Computed values

At the PBEsol with the coupling to phonons level, Nb4MoGaAl2 in I4/mcm shows a Sommerfeld coefficient γ of 30.51 mJ/(mol K²).